Calculated properties

## ThNbN₃ [R3c, No. 161]
r2SCAN meta-GGA results
E_form: -1.59 eV per atom